First-principles data

r2SCAN+rVV10 predicts that monoclinic C6H16N2O6P2Pb (space group C2/c) has a mean atoms-in-molecules (AIM) charge on N of -1.08 e, a mean atoms-in-molecules (AIM) charge on H of 0.13 e, a mean atoms-in-molecules (AIM) charge on Pb of 1.41 e, a mean atoms-in-molecules (AIM) charge on C of 0.07 e, a mean atoms-in-molecules (AIM) charge on P of 3.65 e and a mean atoms-in-molecules (AIM) charge on O of -1.52 e. r2SCAN+rVV10 predicts that monoclinic SeS2 (space group C2) has a mean atoms-in-molecules (AIM) charge on Se of 0.24 e and a mean atoms-in-molecules (AIM) charge on S of -0.12 e. r2SCAN predicts that rhombohedral Sc4Pt3Cu (space group R-3m) has a mean atoms-in-molecules (AIM) charge on Sc of 1.65 e, a mean atoms-in-molecules (AIM) charge on Pt of -1.90 e and a mean atoms-in-molecules (AIM) charge on Cu of -0.88 e. r2SCAN+rVV10 predicts that monoclinic CsCuCrTe2Se (space group P21/m) has a mean atoms-in-molecules (AIM) charge on Cs of 0.77 e, a mean atoms-in-molecules (AIM) charge on Cu of 0.25 e, a mean atoms-in-molecules (AIM) charge on Cr of 1.10 e, a mean atoms-in-molecules (AIM) charge on Te of -0.58 e and a mean atoms-in-molecules (AIM) charge on Se of -0.95 e. r2SCAN gives Chevrel-phase SrMo6S8 a mean atoms-in-molecules (AIM) charge on Sr of 1.59 e, a mean atoms-in-molecules (AIM) charge on Mo of 1.03 e and a mean atoms-in-molecules (AIM) charge on S of -0.97 e. r2SCAN gives Y2Ir3ZnSi4 (space group P-4m2) a mean atoms-in-molecules (AIM) charge on Y of 1.79 e, a mean atoms-in-molecules (AIM) charge on Ir of -2.30 e, a mean atoms-in-molecules (AIM) charge on Zn of 0.17 e and a mean atoms-in-molecules (AIM) charge on Si of 0.79 e. r2SCAN+rVV10 predicts that monoclinic SnTeSe4 (space group C2/m) has a mean atoms-in-molecules (AIM) charge on Sn of 1.34 e, a mean atoms-in-molecules (AIM) charge on Te of 0.90 e and a mean atoms-in-molecules (AIM) charge on Se of -0.56 e. r2SCAN gives tetragonal YTeF (space group P4/nmm) a mean atoms-in-molecules (AIM) charge on Y of 2.04 e, a mean atoms-in-molecules (AIM) charge on Te of -1.17 e and a mean atoms-in-molecules (AIM) charge on F of -0.87 e.